DFT results

Within r2SCAN+U, NpVF6 [Fm-3m] is found to have a magnetic moment of 6.0 μB/formula unit.
trigonal UBaRbI6 [P-31c, no. 163] was studied in r2SCAN+U, where its magnetic moment equals 3.00 μB/formula unit.
Within r2SCAN, cubic MoYBaKO6 [F-43m, no. 216] is found to have a magnetic moment of 0.00 μB/formula unit.
Within PBEsol+SOC, orthorhombic Pt3Pd3V2 [Pmmm, no. 47] (remark: another spin order may be lower) is found to have a magnetic moment of 0.73 μB/formula unit.
guyanaite (HCrO2) [Pmn2_1, no. 31] was studied in PBE+U (remark: not the ground state), where its magnetic moment equals 3.0 μB/formula unit.
monoclinic VAlGaInAs4 [Pm, no. 6] was studied in LMBJ (remark: another spin order may be lower), where its magnetic moment equals 2.0 μB/formula unit.
Within LDA (VWN), MnRh [Pm-3m] (remark: not the ground state) is found to have a magnetic moment of 0.00 μB/formula unit.
Within r2SCAN, tetragonal Tc2SrK2O5F2 [I4/mmm, no. 139] is found to have a magnetic moment of 0.00 μB/formula unit.
Within r2SCAN+rVV10, trigonal Bi2S3 [P-3m1, no. 164] is found to have a magnetic moment of 0.00 μB/formula unit.
Within r2SCAN, CaNi3In2 [P6/mmm] is found to have a magnetic moment of 0.00 μB/formula unit.
Within r2SCAN, orthorhombic ULaS3 [Pnma, no. 62] (remark: the magnetic order is undecided) is found to have a magnetic moment of 0.00 μB/formula unit.
Within r2SCAN, tetragonal Nb4TiN10 [P4/mmm, no. 123] (remark: the magnetic order is undecided) is found to have a magnetic moment of 0.63 μB/formula unit.
Within LDA, La3In [P63/mmc] is found to have a magnetic moment of 0.00 μB/formula unit.
orthorhombic CrLi2O3 [Cmc2_1, no. 36] was studied in r2SCAN+U, where its magnetic moment equals 2.00 μB/formula unit.
tetragonal WSnCu6S8 [P-4m2, no. 115] was studied in r2SCAN, where its magnetic moment equals 0.00 μB/formula unit.
Within r2SCAN, La2Ni3 [R-3m] is found to have a magnetic moment of 1.68 μB/formula unit.
Within revTPSS, orthorhombic Ta2Bi4SrO11Te [Pmc2_1, no. 26] is found to have a magnetic moment of 0.00 μB/formula unit.
Within r2SCAN+U, monoclinic Co4Cs3O8 [Cm, no. 8] is found to have a magnetic moment of 1.00 μB/formula unit.
Within rSCAN, L12 Ni3Mn is found to have a magnetic moment of 5.50 μB/formula unit.
Within r2SCAN, NaAg4F5 [I4/m] is found to have a magnetic moment of 0.00 μB/formula unit.
phenakite-type Be2GeO4 was studied in HSE06, where its magnetic moment equals 0.00 μB/formula unit.
Within r2SCAN, tetragonal Pt2VSi3 [P-4m2, no. 115] (remark: another spin order may be lower) is found to have a magnetic moment of 0.96 μB/formula unit.
monoclinic PtVHfS6 [Cm, no. 8] was studied in LDA (remark: another spin order may be lower), where its magnetic moment equals 1.00 μB/formula unit.
tetragonal MnMg28CuO32 [P4/mmm, no. 123] was studied in r2SCAN+U (remark: the magnetic order is undecided), where its magnetic moment equals 2.00 μB/formula unit.